Calculated properties

KNa5H6 (C2/m) / hybrid DFT (HSE06) / computed band gap: 4.47 eV
ScNiIn (P$\bar{6}$2m, #189) / DFT-LDA / computed band gap: 0.00 eV
Ga$_{6}$AsP$_{2}$Sb$_{3}$ (C2/m, #12) / r2SCAN+SOC / computed band gap: 0.00 eV
BiNbO4 (Cmc21) / mBJ / computed band gap: 3.11 eV; vs experiment: BiNbO4 (phase not stated): band gap 2.6 eV
CsNa$_{4}$Cu$_{3}$Cl$_{12}$ (Im$\bar{3}$, #204) / r2SCAN+rVV10 / computed band gap: 0.00 eV
BaTiO(TeO$_{3}$)$_{2}$ (Ama2, #40) / hybrid DFT (HSE06) / computed band gap: 3.17 eV
LiBiCuO$_{3}$ (P$\bar{1}$, #2) / hybrid DFT (HSE06) / computed band gap: 2.88 eV
BiSbTe (Pnma, #62) / B3PW91 / computed band gap: 0.73 eV
NbV4Ni4P4 (I4/m) / DFT (r2SCAN) / computed band gap: 0.00 eV
LuScV2O8 (I-4) / r2SCANh / computed band gap: 3.85 eV
CaIn$_{2}$CrF$_{6}$ (Pmmn, #59) / r2SCAN+U / computed band gap: 2.00 eV
SiBPO$_{6}$ (Fdd2, #43) / r2SCAN0 / computed band gap: 9.45 eV
Na$_{2}$La$_{2}$SbCl$_{5}$ (I4/mmm, #139) / PBE0 / computed band gap: 1.13 eV
Na$_{2}$CuNbS$_{4}$ (I$\bar{4}$2m, #121) / evGW0@r2SCAN / computed band gap: 1.89 eV
In$_{2}$SnTe (I$\bar{4}$2d, #122) / hybrid DFT (HSE06) / computed band gap: 0.34 eV
Lu$_{3}$CuO$_{6}$ (P$\bar{1}$, #2), +3% axial strain in the [100] direction / hybrid DFT (HSE06) / computed band gap: 2.03 eV
ZrSn$_{2}$S$_{2}$Se$_{4}$ (Cm, #8) / optPBE-vdW / computed band gap: 0.23 eV
BeP2 (C2/c) / hybrid DFT (HSE06) / computed band gap: 1.55 eV
Tl$_{2}$ReCl$_{6}$ (Fm$\bar{3}$m, #225) / r2SCAN+rVV10 / computed band gap: 1.60 eV
Ba7SnNb4V4O24 (C2) / hybrid DFT (HSE06) / computed band gap: 2.27 eV
GaAlSb$_{2}$ (R3m, #160) / hybrid DFT (HSE06) / computed band gap: 1.05 eV
CaNi6Sn6 (Immm) / DFT (r2SCAN) / computed band gap: 0.00 eV
Na2TiTeO6 (R3), -2.4% biaxial strain in the (0001) plane, other dimensions held / M05 / computed band gap: 5.73 eV
Ba4RhPd (P21/c) / DFT (r2SCAN) / computed band gap: 0.00 eV
Ag3InBr8 (C2/m) / hybrid DFT (HSE06) / computed band gap: 0.00 eV
TlAgPb₂Cl₆ (R3, no. 146) / hybrid DFT (HSE06) / computed band gap: 4.07 eV
antifluorite Li$_{2}$Se / r2SCAN0 / computed band gap: 4.78 eV
Sr$_{2}$MgAu$_{4}$Ge$_{3}$ (P$\bar{4}$m2, #115) / DFT (r2SCAN) / computed band gap: 0.00 eV
Zn$_{2}$Br$_{2}$ClF (Cmc2$_{1}$, #36) / hybrid DFT (HSE06) / computed band gap: 4.01 eV
TlAgFe$_{2}$I$_{8}$ (C2/m, #12) / r2SCAN+U+rVV10 / computed band gap: 1.03 eV
Na2UO4 (Pbam) / DD-r2SCANH with spin-orbit coupling / computed band gap: 4.84 eV
LaPd$_{5}$Al$_{2}$ (I4/mmm, #139) / DFT (PBEsol) / computed band gap: 0.00 eV